First-principles data

r2SCAN+U+rVV10 run on NiPd(NH3)4(C2O4)2·4H2O in No. 23 finished: total spin moment = 2.00 μB/formula unit
r2SCAN run on CrN in R-3m finished: total spin moment = 0.00 μB/formula unit